Computed values

We ran DFT-PBE on NdSF (space group P4/nmm, No. 129) (remark: 4f moments left out) and found that its magnetic moment is 0.00 μB per formula unit.
When Ni6Co9Fe2Th2 (space group R-3m, No. 166) is calculated with DFT-r2SCAN, the total spin moment is 22.38 μB/formula unit.